compound	symmetry	method	calculated band gap Eg [eV]
Si₃P₂	P2₁/m, No. 11	DD-r²SCANH	1.48